Compound	Symmetry	System	Method	Remark	Result
AlCoCuRu	P4mm	-	PBEsol	-	lattice parameter a 2.914 Å; unit cell dimension c 5.678 Å; volumetric mass density 8.629 g/cm³; nearest-neighbor distance averaged over all atoms 2.475 Å; avg. distance from Al to its 14 NNs 2.673 Å
melt-quenched amorphous (SiO2)0.722(GeO2)0.167(B2O3)0.061(La2O3)0.05	-	-	r²SCAN+rVV10	a learned potential made the glass	harmonic specific heat at 100 K 0.241 kJ/(kg K); harmonic specific heat at 150 K 0.360 kJ/(kg K); harmonic specific heat at 200 K 0.458 kJ/(kg K); harmonic specific heat at 250 K 0.540 kJ/(kg K); harmonic specific heat at room temperature 0.608 kJ/(kg K); harmonic specific heat at 400 K 0.713 kJ/(kg K)
BaO6Se2Sr	R-3	-	PBEsol	-	average volume per atom 18 Å3/atom
BaMgO2	Cmcm	-	r²SCAN shifted to the HSE06 gap	-	refractive index for 589 nm light polarised parallel to the a-axis 1.88; refractive index along the b axis at 589 nm 1.89; nc(589 nm) 1.87
Be2GeSiP4	I-4	electrons	r²SCAN + spin-orbit coupling	The undoped crystal's own electrons and holes change the coefficient by 10 μV/K or more up to 10¹⁸ per cm³ at 900 K, and the second set's often at heavier doping and lower temperature too. Those values hang on the gap, and on giving electrons and holes the same relaxation time. r2SCAN usually makes a gap too narrow. HSE06 gives these bands a gap of 1.55 eV	thermopower at 900 K for a doping level of 1e+18 cm⁻³ -523 uV/K; thermopower at 900 K for a doping level of 1e+19 cm⁻³ -339 uV/K; thermopower at 900 K for a doping level of 1e+20 cm⁻³ -177 uV/K; thermopower at 900 K for a doping level of 1e+21 cm⁻³ -105 uV/K
C2Sc3Y3	C2	-	PBEsol	doubtful: it relaxed to a cell whose proportions differ from the given one's by over 8%	ΔHf -0.2 eV/atom
CuPt2Zn	I4/mmm	-	TM	-	average volume per atom 14 Å3/atom
Au3In7La	R-3c	-	r2SCAN	-	colour parameter L* 86; CIE a* -1; yellowness (b*) 1; CIELAB chroma C* 1
AlBeH6K	P312	-	r²SCAN + spin-orbit coupling	-	valence-band spin splitting 4 meV; valence-band spin-splitting constant 0.13 eV Å; CB spin splitting 0.00 meV
HfNiPd2	P4/mmm	-	r2SCAN	-	unscreened plasma energy of the conduction electrons 2.57 eV; unscreened plasma energy (minimum over polarisation directions) 2.49 eV; lowest plasmon energy ħω_pl 14.69 eV; solar absorptance of an opaque sample 44 %; visible light transmission (VLT) through a 10 nm film 9 %; spectral width of the hyperbolic regime 0.00 eV
CsK2LiGe2Si2	Pnma	(010) surface	r2SCAN	-	surface energy γ 0.3 J/m2
Sn4GeS4Se6	P3m1	-	MGGAC	-	hole effective mass (harmonic mean over directions) 0.652 mₑ
Cs2AuH5	I4mm	(100) surface, 12.4 Å film	HSEsol	-	calculated lowest direct bandgap 2.357 eV
IrZnZr2	P21/m	-	r2SCAN	-	ΔHf -0.7 eV/atom
MgSe2	R-3m	-	r2SCAN	-	main component Vzz of the EFG tensor at Mg 0.47 ×10²¹ V/m²; asymmetry parameter of the electric field gradient at Mg 0.00; absolute value of the nuclear quadrupole coupling constant of magnesium 2.24 MHz; highest-frequency Mg NQR line 0.672 MHz; main component Vzz of the EFG tensor at Se 55.4 ×10²¹ V/m²; asymmetry parameter of the electric field gradient at Se 0.00
Zr2Cu3In2	R-3m	-	BEEF-vdW	-	electronic density of states near the Fermi level (within about 0.2 eV) 0.675 states/eV per atom